Calculated properties

With r2SCAN, we obtain for Na$_{2}$ScInCl$_{6}$ (R3, no. 146) (+1.5% uniaxial strain along [1-100]) (remark: doubtful) a hole effective mass m$_{h}$* harmonically averaged over directions of 8.902 mₑ.